Ti3Ru2O10 in P42/mnm | r2SCAN+U | unit cell volume 315.9 Å³ | number of formula units Z 2
Cd5FeY in P4/mmm, #123 | DFT-HSE06 (remark: not the ground state) | unit cell volume 162.6 Å³ | number of formula units Z 1
Co2AuSn in P4/mmm | DFT-PBEsol | unit cell volume 56.08 Å³ | number of atoms in the cell 4
SnZnMn6C2 in P4/mmm, #123 | MACE-MPA-0 (machine-learned potential) | unit cell volume (Z = 1) 119.7 Å³ | volume per atom 11.97 Å³
Ni2Mn3Cr in Amm2, #38 | MEAM (force field) | unit cell volume (Z = 2) 143.0 Å³
CdPbCaO2Cl2 in Cm, #8 | SCAN+rVV10 | unit cell volume 286.2 Å³ | number of atoms in the cell 14 | volume per atom 20.44 Å³
AgMgCl3 in R-3, #148 | PET-MAD-S 1.6 (machine-learned potential) | unit cell volume (hexagonal axes, Z = 6) 670.3 Å³ | volume per atom 22.34 Å³
Ti2ZrHfSi4 in Pmmm, #47 | DFT-PBEsol | unit cell volume 125.7 Å³ | number of atoms in the cell 8
InVTa in Imma, #74 | DFT-HSE06 | unit cell volume 206.9 Å³ | number of formula units Z 4
V2B2C in R-3m, #166 | DFT-r2SCAN | unit cell volume (hexagonal axes) 124.0 Å³ | number of atoms in the cell 15
Al2Ba3GeSi in C2/m, #12 | optPBE-vdW | unit cell volume 895.2 Å³ | number of formula units Z 4
Cd2Sn2SeS2Te in P4mm | DFT-r2SCAN | unit cell volume 204.8 Å³ | number of atoms in the cell 8
LiAlCl4 in P-4m2 | PET-OMat-S+D3(BJ) (machine-learned potential) | unit cell volume 117.2 Å³ | number of formula units Z 1
Ca2BaO3 in Immm, #71 | DFT-HSE06 | unit cell volume (12 atoms) 195.7 Å³
Ta2ScYO8 in C2, #5 | DFT-PBE | unit cell volume (Z = 2) 285.8 Å³
Cr2S3 in R-3m | r2SCAN+rVV10 | unit cell volume (hexagonal axes, 15 atoms) 281.7 Å³